| compound | symmetry | functional | result |
|---|---|---|---|
| Ga₃Cu₂Hf₂ | I4/mmm | DFT-r2SCAN | unit cell volume 223.2 Å³; number of atoms in the cell 14; volume per atom 15.94 Å³ |
| NbVO₄ | Cmm2 | PET-OMat-S (machine-learned potential) | unit cell volume (12 atoms) 140.5 Å³ |
| Cd₅Li₂ | C2/c | DFT-r2SCAN | unit cell volume 546.8 Å³; number of atoms in the cell 28; volume per atom 19.53 Å³ |
| ZrPbLa₂O₆ | R-3 | PBE+U | unit cell volume (hexagonal axes) 503.8 Å³; number of atoms in the cell 30; volume per atom 16.79 Å³ |